DFT results

## Rb2ScAgCl6 (No. 123)
hybrid DFT (HSE06) results
theoretical band gap: 3.17 eV